Simulation summary

HSE gives SrLaPrCo2ThO8 (space group P4bm) (remark: 4f levels left out) a calculated minimum direct energy gap of 3.44 eV.
r²SCAN predicts that monoclinic F5 Sr1 Tm1 (space group C2/c) has a mass density of 6.34 g/cc and a formation energy with respect to competing phases of 9 meV atom⁻¹.
MACE-MPA-0 (machine-learned potential) gives Ti substituting for Zr in β-ZrSi (space group Cmcm) (1 in 12) a substitution energy of 0.6 eV.
r2SCAN+rVV10 predicts that the 121Sb Mössbauer spectrum of Cu2Sb2Se5 (space group C2/m) has a δ(Sb) relative to InSb of -4.42 mm/s, a Sb quadrupole coupling constant of 7.04 mm/s, a Sb-site V_zz of -16.1 ×10²¹ V/m² and an asymmetry parameter η of the Sb EFG tensor of 0.05.
PET-MAD-S 1.6 (machine-learned potential) gives tetragonal Ca2 Cr1 Mg1 O6 (space group I4/m) a lowest optical phonon frequency at Γ (imaginary shown as negative) of -56.77 cm⁻¹.
rVV10 gives a freestanding sheet of monoclinic Rh1 S3 Sb1 (space group P21/m) (2-layer-thick film) a cleaving energy of 0.4 J/m².
r2SCAN+rVV10 predicts that an orthorhombic BaCu2S2(100)/tetragonal Ba3SiO5(112) junction has a separation work of 1.40 J/m², a shortest nearest-neighbor distance across the interface of 2.48 Å and an interface dipole of 0.987 eV.
r²SCAN gives MnPd4Zn5 (space group P4/mmm) a mean atoms-in-molecules (AIM) basin volume for Mn of 13.1 Å3, a mean atoms-in-molecules (AIM) basin volume for Pd of 16.9 Å3 and a mean atoms-in-molecules (AIM) basin volume for Zn of 11.9 Å3.
vdW-DF2 gives zinc-blende beryllium selenide (space group F-43m) an atomic volume of 18 Å³ per atom.
r2SCAN with HSE06 band edges predicts that a vanadium antisite on the Lu site in scheelite-type lutetium orthovanadate (in the growth limit that most favours this defect) (remark: further charges may be stable) has a midgap formation energy of 1.37 eV.
r2SCAN+rVV10 gives Ba2PtBi5 (space group I4mm) a worst-axis ρ_0λ of 35.6 ×10⁻¹⁶ Ω m².
r²SCAN gives cubic Ag6 Cl1 In1 O8 (space group Fm-3m) a wavelength at the reflectance minimum of 410 nm and a reflectance R(λ_dip) of 25 %.
r²SCAN predicts that triclinic Na2 O7 P2 Pb1 (space group P-1) has a mean net atomic charge of Na from Bader analysis of 0.90 e, a mean net atomic charge of Pb from Bader analysis of 1.49 e, a mean net atomic charge of P from Bader analysis of 3.85 e and a mean net atomic charge of O from Bader analysis of -1.57 e.
SevenNet-l3i5 (machine-learned potential) predicts that tetragonal Lu3 Ni2 Rh1 (space group P4/mmm) has a lowest optical phonon frequency at Γ (imaginary shown as negative) of 41.52 cm⁻¹.
r2SCAN+U gives TlAg2CeBr6 (space group R3) a nearest-neighbour bond length d(Ag–Br) of 2.87 Å, a nearest-neighbour bond length d(Ce–Br) of 2.93 Å and a nearest-neighbour bond length d(Tl–Br) of 3.24 Å.
r²SCAN predicts that Sc2TiRu3 (space group P4/mmm) has an absorption cross section per unit volume of a small sphere in water from 400 to 700 nm of 9.9 μm²/μm³ and an absorption cross section per unit volume of a small sphere in water from 700 to 1350 nm of 8.0 μm²/μm³.
PET-OMat-S (machine-learned potential) gives tetragonal Cd1 O2 Rb2 (space group I4/mmm) a lowest optical phonon frequency at Γ (imaginary shown as negative) of 60.34 cm⁻¹, a lattice thermal conductivity at 300 K, averaged over x, y and z of 1.310 W/m-K, a lattice thermal conductivity perpendicular to the c axis at 300 K of 1.011 W/m-K, a phonon thermal conductivity along the c-axis at 300 K of 1.907 W/m-K and an isotropic average of the lattice thermal conductivity tensor at 300 K in the absence of isotopic disorder of 1.314 W/m-K.
r2SCAN with HSE06 band edges gives a Sr monovacancy (V(Sr)) in monoclinic In1 O6 Sr2 Ta1 (space group C2/m) (remark: further charges may be stable) an unpaired-electron count n_unp at a net charge of +2 of 0.00, an unpaired-electron count n_unp at a net charge of -1 of 1 and an unpaired-electron count n_unp at a net charge of -2 of 0.00.
r²SCAN gives rhombohedral Ga4 Ir2 La1 Rh1 (space group R-3m) a La-site V_zz of 1.45 ×10²¹ V/m², an asymmetry parameter η of the La EFG tensor of 0.00, a modulus of the lanthanum nuclear quadrupole coupling e²Qq/h of 7.24 MHz, a highest ν_NQR(La) of 1.55 MHz, a Rh-site V_zz of -1.68 ×10²¹ V/m² and an asymmetry parameter η of the Rh EFG tensor of 0.00.
r²SCAN predicts that wurtzite-kesterite copper zinc silicon sulfide (at a temperature of 300 K) has a median MFP of heat-carrying phonons of 170 nm, a median v_g (heat carriers) of 2.8 km/s and a median lifetime of heat-carrying phonons of 51 ps.
r²SCAN predicts that orthorhombic Ca1 Ga4 S7 (space group Pmn21) has an electron effective mass along a of 0.25 m_e, an electron effective mass along c of 0.71 m_e and an electron mass parallel to the b-axis of 1.3 m_e.
r²SCAN gives tetragonal H1 Pt1 Zr1 (space group P4/nmm) a Drude plasma frequency of 5.01 eV, an RMS Fermi velocity of 6.51 ×10⁵ m/s, a bulk resistivity × electron mean free path of 13.3 ×10⁻¹⁶ Ω m², a ħω_p,min of 4.40 eV, a Drude plasma energy (maximum over directions) of 5.29 eV and a product of resistivity and electron mean free path along the most favourable axis of 12.4 ×10⁻¹⁶ Ω m².
r2SCAN+rVV10 with HSE06 band edges predicts that a Na dopant on a Sr site (Na(Sr)) in rock-salt strontium telluride (space group Fm-3m) (in the growth limit that most favours this defect) (remark: further charges may be stable) has a midgap formation energy of -0.07 eV.
r2SCAN + SOC gives BiInSeS2 (space group P21/m) (remark: The undoped crystal's own electrons and holes change the coefficient by 10 μV/K or more up to 10¹⁸ per cm³ at 900 K, and the second set's often at heavier doping and lower temperature too. Those values hang on the gap, and on giving electrons and holes the same relaxation time. r2SCAN usually makes a gap too narrow. HSE06 gives these bands a gap of 1.35 eV) a Seebeck coefficient S of the undoped material at 600 K of -388 uV/K and a Seebeck coefficient S of the undoped material at 900 K of -210 uV/K.
r2SCAN + SOC predicts that p-type carriers in trigonal Ag1 As1 O6 Te1 (space group P-31c) (remark: The undoped crystal's own electrons and holes change the coefficient by 10 μV/K or more up to 10¹⁸ per cm³ at 600 K and up to 10¹⁹ at 900 K, and the second set's often at heavier doping and lower temperature too. Those values, of which some even have their sign reversed, hang on the gap, and on giving electrons and holes the same relaxation time. r2SCAN usually makes a gap too narrow. HSE06 gives these bands a gap of 2.06 eV) has a max. power factor/τ (T = 300 K) of 46 ×10¹⁰ W/(m K² s), a max. power factor/τ (T = 600 K) of 57 ×10¹⁰ W/(m K² s) and a max. power factor/τ (T = 900 K) of 55 ×10¹⁰ W/(m K² s).
PET-MAD-S 1.6 (machine-learned potential) predicts that tetragonal Ge1 Mg4 S5 (space group I4) (remark: without LO-TO splitting) has an ω_max(Γ) of 294 cm⁻¹.
GGA-PBEsol gives rhombohedral As4 Hg1 In4 Te1 (space group R3m) a lowest optical phonon frequency at Γ (imaginary shown as negative) of 19.21 cm⁻¹.
r²SCAN predicts that orthorhombic C4 Cr1 Ta2 Y1 (space group Cmcm) has a mean atoms-in-molecules (AIM) basin volume for Y of 13.3 Å3, a mean atoms-in-molecules (AIM) basin volume for Ta of 11.4 Å3, a mean atoms-in-molecules (AIM) basin volume for Cr of 8.2 Å3 and a mean atoms-in-molecules (AIM) basin volume for C of 13.2 Å3.
r2SCAN0 predicts that monoclinic neodymium dititanate (space group P21) has a ΔE_f of -3.7 eV atom⁻¹.
HISS gives tetragonal Ag1 Hg2 In1 Se4 (space group I-42m) ((001)-plane biaxial strain: -3%) a calculated band gap of 0.7 eV.
r²SCAN gives orthorhombic As1 Sc2 Si1 (space group Cmcm) an absorptive part of the interband relative permittivity at 3 eV of 15 and an absorptive part of the interband relative permittivity at 5 eV of 8.9.
HSE gives hexagonal Hf1 Ti2 (space group P6/mmm) a lowest optical phonon frequency at Γ (imaginary shown as negative) of 131.0 cm⁻¹.